First-principles data

r2SCAN meta-GGA run on lithium barium iron nitride (Li3BaFeN3) (space group R-3) finished: energy above hull (E_hull) = 17 meV per atom, cohesion energy = 3.81 eV atom⁻¹, calculated density = 4.11 g/cm3